Simulation summary

| formula | space group | theory | result |
|---|---|---|---|
| GeCSi6 | R3 | r2SCAN meta-GGA | unit cell volume (hexagonal axes, 24 atoms) 385.8 Å³ |
| MnTiCl6 | R-3, no. 148 | GGA-PBEsol | unit-cell volume (hexagonal axes) 520.7 Å³; number of formula units Z 3 |
| CoNi2TeO6 | R3 | SevenNet-l3i5 (machine-learned potential) | unit cell volume (hexagonal axes) 325.1 Å³; number of formula units Z 3; volume per atom 10.84 Å³ |
| Ca2(BO3)Cl | P21/c | r2SCAN meta-GGA | cell volume 416.6 Å³; number of atoms in the cell 28; volume per atom 14.88 Å³ |
| TaWMo2S8 | P3m1, no. 156 | r2SCAN+D3(BJ) | cell volume 219.3 Å³; number of atoms in the cell 12 |
| Sc3Fe7B2 | P63/mmc, no. 194 | r2SCAN meta-GGA | unit cell volume 305.3 Å³; number of formula units Z 2 |
| Sr2TiSnO6 | I4/m | r2SCAN+rVV10 | cell volume 249.4 Å³; number of atoms in the cell 20 |
| SrLaAlO4 | I4mm, no. 107 | r2SCAN meta-GGA | cell volume (Z = 2) 177.1 Å³ |
| CaGe2O5 | Cmce, no. 64 | r2SCAN+rVV10 | unit cell volume (Z = 8) 689.9 Å³ |
| Ge6S5Se | C2/m, no. 12 | r2SCAN+SOC | unit-cell volume (24 atoms) 485.0 Å³ |
| KLaMg3Sb4O15 | P-3 | r2SCAN meta-GGA | cell volume 628.3 Å³; number of atoms in the cell 48; volume per atom 13.09 Å³ |
| Ba2FeO3Br | P4/nmm, no. 129 | r2SCAN+U | volume of the conventional unit cell 267.5 Å³; number of atoms in the cell 14 |
| Ba2LuRuO6 | P4/mmm | GGA-PBEsol | cell volume V 141.0 Å³; number of atoms in the cell 10; volume per atom 14.10 Å³ |
| Ba2SrCaTe4 | P2/m, no. 10 | r2SCANh | unit cell volume 314.8 Å³; number of formula units Z 1; volume per atom 39.36 Å³ |
| CaAg | Pnma, no. 62 | r2SCAN meta-GGA | conventional cell volume 213.9 Å³; number of formula units Z 4 |
| ordered Sc0.75In0.25N | R-3m, no. 166 | PET-OMat-S (machine-learned potential) | cell volume V (hexagonal axes) 285.6 Å³; number of atoms in the cell 24 |